{"formula": "Ba2CaTeO6", "sg": "Fm-3m", "xc": "r2SCAN", "mean Bader basin volume (Ba) [Å³]": 23.0, "mean Bader basin volume (Ca) [Å³]": 10.8, "mean Bader basin volume (Te) [Å³]": 8.2, "mean Bader basin volume (O) [Å³]": 13.9}
{"formula": "MnRh14Pt", "sg": "P4/mmm", "xc": "r2SCAN", "net moment [μB per atom]": 0.0}